## Co4PtNi3 [C2/m]
LDA results
magnetic moment per atom: 1.1 μB/atom

## Ba4RhCu2Zn [P-6m2]
r2SCAN+rVV10 results
intensity reflection coefficient at 450 nm: 49 %
intensity reflection coefficient at 550 nm: 47 %
intensity reflection coefficient at 633 nm: 55 %
intensity reflection coefficient at 650 nm: 56 %

## NdP3O9·3H2O [P-6]
r²SCAN results
electron Fröhlich coupling constant: 2.77
polaron binding energy for electrons: 174 meV
polaron mass for electrons: 0.93 m0
average ħω_LO: 61 meV

## Pb5S2SeTe2 [I4mm], +2.4% biaxial strain in the (110) plane, other dimensions held
LAK results
remark: doubtful
hole effective mass (harmonic mean over directions): 0.420 m0

## Li2MgSi [P-43m], magnesium-on-lithium antisite defect (Mg_Li), 3d position, fractional coordinates 0.5, 0, 0, optimal growth conditions for forming this defect
r2SCAN with HSE06 band edges results
formation energy E_f of the defect with charge +1 for a Fermi level at the top of the valence band: 0.01 eV
formation energy E_f of the defect with charge 0 for a Fermi level at the top of the valence band: 0.49 eV

## La3Sb2Se [Immm]
r2SCAN+rVV10 results
La–Se nearest-neighbor distance: 3.15 Å
La–Sb nearest-neighbor distance: 3.20 Å

## TaMoRu3Pt3 [P-6m2], nickel on the ruthenium site (Ni_Ru), 1/9 substitution
r²SCAN results
density of states within about 0.4 eV of the Fermi energy: 0.603 states/eV per atom

## beta-platinum dioxide, copper at an interstitial site (Cu_i)
r2SCAN with HSE06 band edges results
ZPL for capture of a valence-band hole (initial charge state +1): 1.05 eV
Franck–Condon shift for hole capture at charge +1: 0.10 eV
mean phonon energy of the q → q + 1 hole-capture transition with q = +1: 49 meV
PL band maximum ħω_max for radiative capture of a VBM hole in charge state +1: 0.95 eV

## K3TbDy2O6 [C2/m]
r²SCAN results
Dy–O nearest-neighbor distance: 2.30 Å
Tb–O nearest-neighbor distance: 2.32 Å
K–O nearest-neighbor distance: 2.78 Å

## In3GaP2Sb2 [Cm]
r2SCAN+rVV10 results
remark: doubtful: it includes the strain energy of another functional's geometry
E_f: -0.2 eV/atom

## Mg2ZnP2 [P3m1]
r²SCAN results
E_f: -0.6 eV/atom

## Ca24PdSn3O30(O2) [P4mm]
r2SCANh results
calculated band gap: 3.4 eV

## Rh3IrZn4 [P4/mmm]
r²SCAN results
intensity reflection coefficient at 450 nm: 49 %
intensity reflection coefficient at 550 nm: 43 %
intensity reflection coefficient at 633 nm: 44 %
intensity reflection coefficient at 650 nm: 47 %

## CoGaSn [I4/mmm]
r²SCAN results
Ga quadrupolar coupling constant CQ (absolute value): 45.8 MHz
frequency of the uppermost Ga NQR line: 25.8 MHz
EFG Vzz (Sn): -10.9 ×10²¹ V/m²
ηQ(Sn): 0.00

## SrMgNi8Sn4 [I422]
r²SCAN results
absorption cross section per particle volume (C_abs/V) for a small sphere immersed in water, 400 to 700 nm: 21 μm²/μm³
absorption cross section per particle volume (C_abs/V) for a small sphere immersed in water, 700 to 1350 nm: 7.2 μm²/μm³

## Zr2FeSi2 [P4/mbm], double counting: fixed, bands: r2scan, kelvin: 600
r2SCAN+DMFT at 600 K with a fixed double counting results
magnetic-ion contribution to the states at the poorer edge of the DMFT gap (0 if there is no gap or a wide band sets it): 0.00 %

## BaMgAu4Sn2 [R-3m]
r²SCAN results
ε2 at 0.5 eV excluding the intraband (Drude) term: 49
ε2 at 0.75 eV excluding the intraband (Drude) term: 85
ε2 at 1 eV excluding the intraband (Drude) term: 57
ε2 at 1.25 eV excluding the intraband (Drude) term: 36
ε2 at 1.5 eV excluding the intraband (Drude) term: 25
ε2 at 2 eV excluding the intraband (Drude) term: 16

## Ti12PdIn3 [P4/mmm]
r²SCAN results
Ti–Pd nearest-neighbor distance: 2.79 Å
first-neighbor distance r(Ti–Ti): 2.79 Å
Ti–In nearest-neighbor distance: 2.96 Å

## NbO on Ge(111)
r2SCAN with HSE06 band edges results
remark: this method failed its lab check
electron Schottky barrier: 0.58 eV
hole Schottky barrier: 0.07 eV

## BaZnCd6 [P4/mmm], (110) in-plane biaxial strain of -1%
HSE06 results
calculated band gap: 0.0 eV

## MgFeRuP2 [I-4m2]
r²SCAN results
EFG Vzz (Ru): 1.69 ×10²¹ V/m²
ηQ(Ru): 0.86
Ru quadrupolar coupling constant CQ (absolute value): 18.8 MHz
frequency of the uppermost Ru NQR line: 5.07 MHz
EFG Vzz (P): 2.35 ×10²¹ V/m²
ηQ(P): 0.22

## SnC2N2Se2 [P-1]
rVV10 results
average electron effective mass: 1.20 m0

## Ag2PHSe4 [P1]
r2SCAN shifted to the HSE06 gap results
zero-frequency electronic refractive index: 2.63
electronic part of the relative permittivity (εel): 6.90
refractive index n (λ = 589 nm): 2.95
long-wavelength refractive-index anisotropy: 0.102
Δn at 589 nm: 0.206
optical absorption edge at 1 μm⁻¹ (direct transitions only): 2.38 eV

## barium thiosilicate (Ba2SiS4) [Ama2]
HSE06 results
lowest zone-center optical phonon frequency (negative if imaginary): 31.00 cm-1